{"compound": "zinc-blende boron nitride", "method": "TASK", "calculated excess of the least direct gap over the band gap in TASK [eV]": 4.90}
{"compound": "LiSi2BO6", "space_group": "#122", "method": "TASK", "calculated excess of the least direct gap over the band gap in TASK [eV]": 0.04}
{"compound": "NaAl(AsO4)F", "space_group": "C2/c", "method": "TASK", "calculated excess of the least direct gap over the band gap in TASK [eV]": 0.00}